Computed values

DFT-r2SCAN run on C38-type manganese aluminum germanide, +2% [001] uniaxial strain finished: lowest optical phonon at the zone centre (negative if imaginary) = 120.8 cm⁻¹
r²SCAN+U run on Fr2UF8 (I4/mmm, #139) finished: field gradient Vzz (Fr) = 8.65 ×10²¹ V/m², field gradient's asymmetry (Fr) = 0.00, field gradient Vzz (U) = -0.72 ×10²¹ V/m², field gradient's asymmetry (U) = 0.00, field gradient Vzz (F) = 8.37 ×10²¹ V/m², field gradient's asymmetry (F) = 0.08
DFT-r2SCAN run on Rb2W2O3(O2)4·3H2O (P-1, #2) finished: volume = 12.3 Å³/atom
DFT-r2SCAN run on Ti2MoPt (Fm-3m) finished: wavelength (dip in reflectance) = 690 nm, reflectance (dip in reflectance) = 56 %
DFT-r2SCAN run on TaW (P-1, #2) finished: states at the Fermi level per eV per atom of its element (Ta 5d) = 0.78, states at the Fermi level per eV per atom of its element (W 5d) = 0.49
DFT-r2SCAN run on ScAl2N3 (Amm2) finished: mean electron mass = 0.65 m_e
r²SCAN with hybrid band edges run on a-Lu0.6La0.4O1.5/4H-SiC interface (remark: a learned potential made the glass; this method failed a lab check: barrier for electrons) finished: electron barrier = 0.068 eV
r²SCAN+rVV10 and r²SCAN run on Ag2HgI4 (P-42m) finished: elastic constant (C11) = 22.9 GPa, elastic constant (C12) = 16.2 GPa, elastic constant (C13) = 18.7 GPa, elastic constant (C33) = 24.4 GPa, elastic constant (C44) = 8.1 GPa, elastic constant (C66) = 6.4 GPa
MACE-MPA-0 (machine-learned potential) run on CoCuO4 (Cmmm) finished: lowest optical phonon at the zone centre (negative if imaginary) = 67.73 cm⁻¹
r²SCAN+rVV10 run on YScC (P21/m, #11) finished: mean Bader charge (Y) = 1.01 e, mean Bader charge (Sc) = 1.41 e, mean Bader charge (C) = -2.42 e
DFT-r2SCAN run on FrAuSe (Cmcm) finished: mean electronic relative permittivity = 4.324, long-wavelength refractive index (mean over directions) = 2.079
DFT-r2SCAN run on Mg2Pt2Sn (Immm) finished: interband ε2 (3 eV) = 9.9, interband ε2 (5 eV) = 6.8
DFT-r2SCAN run on Ta2NiPd6 (Fmmm, #69) finished: energy of formation = -0.34 eV/atom
DFT-r2SCAN run on Sc12Ni6Si (111) surface (Im-3, #204) finished: work function = 3.54 eV
rev-vdW-DF2 run on In3Ga5Se5S3 (P3m1, #156), +0.75% biaxial strain parallel to (0001) finished: volume = 25.7 Å³/atom
PBE0 run on Ba8In8O19 (Cm, #8) finished: electronic permittivity = 4.06, lowest optical vibration at Γ = 53 cm⁻¹, highest vibration at Γ, with the longitudinal shift = 656 cm⁻¹
DFT-r2SCAN run on Ru3ZnAl4 (P4/mmm, #123) finished: elastic constant (C11) = 351 GPa, elastic constant (C12) = 90.7 GPa, elastic constant (C13) = 123 GPa, elastic constant (C33) = 283 GPa, elastic constant (C44) = 116 GPa, elastic constant (C66) = 83.1 GPa
r²SCAN with HSE06 band edges run on YCuSe2 (P2/m, #10), Zr_Y, Wyck. 1f, x/a = 0, y/b = 0.5, z/c = 0.5 finished: zero phonon line (hole capture at charge 0) = 1.45 eV, relaxation energy (hole capture at charge 0) = 0.18 eV, mean phonon energy (hole capture at charge 0) = 21 meV, lower bound on the Huang Rhys factor (hole capture at charge 0) = 8.4, classical barrier to nonradiative capture (hole capture at charge 0) = 2.31 eV, emission peak if radiative (hole capture at charge 0) = 1.28 eV
DFT-r2SCAN run on RbSmP4O12 (C2/c) finished: distance to the next valence band = 0.00 eV
r²SCAN+rVV10 run on bilayer TaS2 finished: normal stiffness = 70.5 GPa/nm, shear stiffness = 22.9 GPa/nm, gap between the layers' outermost nuclei = 2.99 Å
r²SCAN with HSE06 band edges run on hexagonal magnesium boronitride, Be_B, at the allowed chemical potentials that minimize its formation energy (remark: further charges may be stable) finished: formation energy with Fermi level in mid gap = 1.29 eV
DFT-HSE06 run on C11H9AgCl4N2O2 (P21, #4) finished: computed least direct gap = 3.53 eV, computed band gap with spin-orbit coupling = 3.52 eV
optPBE-vdW run on Ca2NiAgC (P4/mmm), neutral Ag vacancy, 30-atom cell, from the pure elements (remark: doubtful: it includes the strain energy of another functional's geometry) finished: defect formation energy = 0.65 eV
DFT-r2SCAN run on BaPdPtZn (R3m, #160) finished: field gradient Vzz (Ba) = -15.1 ×10²¹ V/m², field gradient's asymmetry (Ba) = 0.00, quadrupole coupling size (Ba) = 86.4 MHz, highest NQR line (Ba) = 43.2 MHz, field gradient Vzz (Pd) = 10.2 ×10²¹ V/m², field gradient's asymmetry (Pd) = 0.00
rev-vdW-DF2 run on Ta7Nb11Te24 (P2/m, #10) (remark: the magnetic order is undecided) finished: net moment = 0.01 μB/atom
r²SCAN+rVV10 with HSE06 band edges run on molybdite (molybdic anhydride), Cu_i (remark: further charges may be stable) finished: unpaired electrons (charge +3) = 0.00, unpaired electrons (charge +2) = 1, unpaired electrons (charge +1) = 0.00, unpaired electrons (charge 0) = 1
DFT-r2SCAN run on Al6WO12 (R-3, #148) finished: shear modulus = 42 GPa, Young's modulus = 109 GPa
DFT-HSE06 run on AgInGeSe4 (I-4, #82) finished: electronic permittivity = 6.58, refractive index = 2.56, birefringence = 0.019, reflectance below the gap = 0.193, electronic polarisability = 29.7 Å³ per formula unit
a dielectric-dependent hybrid with spin–orbit coupling run on β-Al0.5Ga1.5O3/β-Al1.25Ga0.75O3 on β-Al0.75Ga1.25O3(001) finished: electron barrier from the first layer into the second = 0.775 eV, computed first layer's gap = 5.611 eV, computed second layer's gap = 6.570 eV
DFT-r2SCAN run on PbFCl-type calcium hydride chloride (P4/nmm, #129) finished: distance to the next valence band = 0.48 eV
r²SCAN+rVV10 run on Mg2Si(110)/MnF2(110) interface finished: work of separation = 0.94 J/m², shortest distance across = 1.91 Å, interface dipole = -0.66 eV
SCAN+rVV10 run on Cd5ZnSe2Te4 (P3m1, #156) finished: hole mass (harmonic mean over directions) = 0.206 m_e